tetragonal Ba2RhH6 [I4/mmm]; DFT-r2SCAN; unit cell volume (Z = 4) 517.0 Å³; volume per atom 14.36 Å³
Cd4HgSe2Te3 [R3m]; PET-OMAD-S (machine-learned potential); cell volume V (hexagonal axes) 954.8 Å³; number of formula units Z 3; volume per atom 31.83 Å³
alpha-lithium metaaluminate [R-3m]; DFT-HSE06; volume of the conventional unit cell (hexagonal axes) 95.64 Å³; number of atoms in the cell 12
rhombohedral CaHgBr2 [R-3m]; DFT-PBEsol; unit cell volume (hexagonal axes, 12 atoms) 484.3 Å³
tetragonal Sr2Mn2OS2F2 [I4/mmm]; SevenNet-l3i5 (machine-learned potential); cell volume V (18 atoms) 319.7 Å³
monoclinic Y4Co2InGe4 [C2/m]; DFT-r2SCAN; unit cell volume 437.4 Å³; number of atoms in the cell 22
monoclinic copper difluoride; LAK; conventional cell volume (Z = 2) 70.38 Å³
cubic Ni6SiGe [Fm-3m]; MACE-MPA-0 (machine-learned potential); volume of the conventional unit cell 355.4 Å³; number of atoms in the cell 32; volume per atom 11.11 Å³
CoAuGa2Al2 [R-3m]; DFT-PBE; volume of the conventional unit cell (hexagonal axes, Z = 3) 309.3 Å³
TlBiTe2 [R-3m]; RPBE; volume of the unit cell (hexagonal axes) 460.3 Å³; number of atoms in the cell 12; volume per atom 38.36 Å³
Tl2CdO2Cl4 [P21/m]; r2SCAN+rVV10; volume of the conventional unit cell 402.7 Å³; number of atoms in the cell 18; volume per atom 22.37 Å³
orthorhombic Cd2SnGeAs4 [Ama2]; DFT-PBEsol; volume of the conventional unit cell 855.2 Å³; number of atoms in the cell 32
orthorhombic Mn3Ni5 [Cmmm]; MEAM (force field) (remark: doubtful: it relaxed to a cell whose proportions differ from the given one's by over 8%); volume of the unit cell 183.9 Å³; number of formula units Z 2
TiTaW2 [P4/mmm]; DFT-PBEsol; cell volume V 64.23 Å³; number of atoms in the cell 4
monoclinic elemental sulfur [C2/c]; rev-vdW-DF2; cell volume (40 atoms) 1000 Å³; volume per atom 25.01 Å³
rock-salt GeS [Fm-3m]; PW91; unit cell volume 160.8 Å³; number of formula units Z 4
rhombohedral BaRhAg2 [R-3m]; MACE-MPA-0 (machine-learned potential); unit cell volume (hexagonal axes, Z = 3) 311.9 Å³; volume per atom 25.99 Å³
tetragonal NaZn2AlS4 [I-42m]; PET-MAD-S 1.6+D3(BJ) (machine-learned potential); unit cell volume (Z = 2) 331.8 Å³
BaSe [P63/mmc]; DFT-r2SCAN; volume of the conventional unit cell (4 atoms) 145.1 Å³
AgAlO2 [P63/mmc]; DFT-HSE06; conventional cell volume 88.30 Å³; number of atoms in the cell 8; volume per atom 11.04 Å³
CoMnO2(BO3) [P21/c]; r2SCAN+U; unit-cell volume 270.4 Å³; number of atoms in the cell 32
RaSr2Ca [Fm-3m]; DFT-r2SCAN; unit cell volume (Z = 4) 887.5 Å³; volume per atom 55.47 Å³
tetragonal KTlCl4 [I41/a]; r2SCAN+rVV10; unit cell volume (24 atoms) 706.8 Å³
orthorhombic Cr4C3N [Pmm2]; DFT-r2SCAN; volume of the conventional unit cell 64.72 Å³; number of atoms in the cell 8
Zn4In8Se15S [R3m]; DFT-r2SCAN; unit cell volume (hexagonal axes) 2073 Å³; number of atoms in the cell 84; volume per atom 24.68 Å³
rhombohedral Zr2TaSn2C2 [R-3m]; DFT-r2SCAN; unit cell volume (hexagonal axes) 353.6 Å³; number of atoms in the cell 21; volume per atom 16.84 Å³
hexagonal ZrZnP [P-62m]; DFT-PBEsol; unit cell volume 140.1 Å³; number of formula units Z 3
BiInTe [P-3m1]; DFT-r2SCAN; volume of the conventional unit cell (6 atoms) 228.9 Å³
orthorhombic LaMnSi2 [Cmcm]; PET-OMat-S (machine-learned potential); cell volume V (Z = 4) 297.0 Å³
rhombohedral In4N3P [R3m]; r2SCAN+rVV10; unit-cell volume (hexagonal axes) 424.8 Å³; number of atoms in the cell 24
triclinic Ba4Sn2SeS7 [P1]; vdW-DF3-opt1; volume of the conventional unit cell (14 atoms) 410.4 Å³
tetragonal BaSrZr2O6 [I-42m]; DFT-PBE; unit cell volume (20 atoms) 293.1 Å³; volume per atom 14.66 Å³